{"formula": "SrPdF6", "sg": "Fm-3m", "xc": "r²SCAN", "lowest zone-center optical phonon frequency (negative if imaginary) [1/cm]": -40.21, "mean high-frequency relative permittivity": 2.169, "static refractive index n(0) averaged over directions": 1.473, "birefringence (ne − no)": 0.000}
{"formula": "Aea2 Si2CN4(100) on F-43m SiC(110)", "xc": "r2SCAN+rVV10", "work of separation [J m-2]": 2.34, "shortest interatomic distance across the interface [Å]": 1.73, "interfacial dipole shift [eV]": 0.37}
{"formula": "BaSi6N8", "sg": "Imm2", "case": "electrons", "xc": "r2SCAN+SOC", "maximum PF/τ at room temperature [×10¹⁰ W/(m K² s)]": 7.8, "maximum PF/τ at 600 K [×10¹⁰ W/(m K² s)]": 17, "maximum PF/τ at 900 K [×10¹⁰ W/(m K² s)]": 23}
{"formula": "Sr2Au4Zn2Ga", "sg": "I4/mmm", "xc": "r²SCAN", "principal component of the electric field gradient at the strontium site [×10²¹ V/m²]": -0.93, "(Vxx − Vyy)/Vzz at the Sr site": 0.00, "Sr quadrupolar coupling constant CQ (absolute value) [MHz]": 6.89, "position of the highest-frequency peak in the strontium NQR spectrum [MHz]": 1.15, "principal component of the electric field gradient at the zinc site [×10²¹ V/m²]": 0.23, "(Vxx − Vyy)/Vzz at the Zn site": 0.00}
{"formula": "MnFe2Ge3", "sg": "Cmmm", "case": "dilute Sn solute", "xc": "r²SCAN", "solution energy of Sn [eV]": 0.36, "solution energy of Sn referenced to its chemical potential at saturation [eV]": 0.36, "misfit volume of Sn [Å^3]": 7.2}
{"formula": "Sc5GeS4", "sg": "I4/m", "case": "(001)-oriented surface", "xc": "r²SCAN", "work function [eV]": 3.06}
{"formula": "NdPd2Si", "sg": "Pnma", "xc": "r²SCAN", "unscreened intraband plasma energy [eV]": 2.36, "lowest principal unscreened plasma frequency [eV]": 1.70, "energy of the lowest-lying plasmon [eV]": 14.00, "Q_LSP (−ε′/ε″) at 633 nm": 0.02, "solar absorptance αs (opaque) [%]": 46, "luminous transmittance of a 10 nm thick film [%]": 25}
{"formula": "Ba2TiSnO6", "sg": "Fm-3m", "case": "N-for-O substitution", "xc": "DD-RSH-CAM", "(1+/0) charge transition level above the VBM [eV]": 2.17, "(1+/0) charge transition level below the CBM [eV]": 3.41, "(0/1-) charge transition level above the VBM [eV]": 2.57, "(0/1-) charge transition level below the CBM [eV]": 3.01}
{"formula": "ordered SnGe0.5Si1.5N4", "sg": "C2/m", "xc": "r2SCAN+D3(BJ)", "computed largest eigenvalue gap in the neighborhood of the Fermi level [eV]": 1.576, "computed gap between the highest occupied and lowest unoccupied levels [eV]": 1.576}
{"formula": "SrPtGeO5", "sg": "C2/c", "xc": "r²SCAN", "mass density [g/cc]": 7.02}
{"formula": "CaGeN2", "sg": "I-42d", "xc": "r²SCAN", "mean LO phonon frequency ωLO [meV]": 64}
{"formula": "BaCu6Sn2", "sg": "P4/mmm", "xc": "r²SCAN", "electronic DOS at the Fermi energy [per eV per atom]": 0.33}
{"formula": "TiMnPt6", "sg": "P6_3/mmc", "xc": "r²SCAN", "electronic DOS at the Fermi energy [per eV per atom]": 0.80}
{"formula": "CrSiSe3", "sg": "R-3", "xc": "r2SCAN+rVV10", "mass density [g/cc]": 4.773, "nearest-neighbor distance averaged over all atoms [Å]": 2.338, "cell parameter a [Å]": 6.246, "lattice constant c [Å]": 19.59, "mean bond length between the Se site and its 3 nearest neighbours [Å]": 2.486}
{"formula": "Sr6N2Te3", "sg": "I4/mmm", "case": "at 300 kelvin", "xc": "r2SCAN+rVV10", "frequency below which phonons contribute 50% of κL in 100 nm grains [1/cm]": 67, "frequency below which phonons contribute 90% of κL in 100 nm grains [1/cm]": 323}
{"formula": "La2O", "sg": "P4/mmm", "case": "(110)-oriented surface, 7.7-Å-thick slab", "xc": "r²SCAN", "nearest-neighbor distance averaged over all atoms [Å]": 2.531, "extent of the slab's atomic coordinates along the surface normal [Å]": 5.375, "shortest interatomic distance [Å]": 2.448}